First-principles data

Zr3SiO8 (I-42m, no. 121); r2SCAN; total spin moment: 0.00 μB/formula unit
TiSiC2 (P3m1, no. 156); r2SCAN; net moment: 0.00 μB/formula unit
GaZnAg6 (Fm-3m, no. 225); r2SCAN; net moment: 0.00 μB per formula unit
YZr2 (P6/mmm); r2SCAN; net magnetic moment: 0.00 μB per formula unit
NiMnNdGe2 (Cccm, no. 66); r2SCAN (remark: 4f moments left out); total magnetic moment: 0.00 μB/formula unit
InLa3C (Pm-3m, no. 221); r²SCAN+rVV10; total magnetic moment: 0.00 μB per formula unit
Mn2NiPtSb2 (R3m); r2SCAN; net moment: 8.25 μB per formula unit
FeLiGe (P2_1/m, no. 11); r2SCAN; total magnetic moment: 0.00 μB per formula unit
EuPdAu4 (R3m); r2SCAN; net magnetic moment: 6.88 μB/formula unit
NbCs2O3F (Cm, no. 8); r2SCAN; total spin moment: 0.00 μB per formula unit
PdBiPr4Se3 (Amm2, no. 38); r²SCAN+rVV10 (remark: 4f moments left out); magnetic moment: 0.00 μB/formula unit
NiFe2H (Immm, no. 71); r2SCAN; magnetic moment: 6.22 μB/formula unit
Co2TlCsCl8 (P-1, no. 2); r²SCAN+U+rVV10; magnetic moment per formula unit: 0.00 μB
palladium dibromide (Pnnm, no. 58); HSE06+D3; magnetic moment: 0.00 μB per formula unit
LuCrB4 (Cmmm); PBEsol; total magnetic moment: 0.00 μB/formula unit
caesium cyanide (R3m, no. 160); SCAN; magnetic moment: 0.00 μB per formula unit
CoFePb2O6 (Fm-3m, no. 225); PBEsol (remark: another spin order may be lower); total spin moment per formula unit: 5.49 μB
Co2VTaSb2 (P-4m2, no. 115); optB86b-vdW (remark: another spin order may be lower); net magnetic moment: 2.01 μB/formula unit
In2Cu2Te3S (C2, no. 5); HSE06+D3; net magnetic moment: 0.00 μB/formula unit
manganese gallium oxide (Fd-3m, no. 227); r²SCAN+U; magnetic moment per formula unit: 0.00 μB
double perovskite Ca2NaIO6; r²SCAN+rVV10; magnetic moment per formula unit: 0.00 μB
Ti3BaO6 (C2/m, no. 12); r²SCAN+rVV10 (remark: the magnetic order is undecided); magnetic moment: 0.00 μB per formula unit
CoMn2V8 (C2/m, no. 12); r2SCAN; total spin moment: 0.46 μB/formula unit
MnYGe2 (Pbam, no. 55); r2SCAN (remark: the magnetic order is undecided); net moment: 3.5 μB per formula unit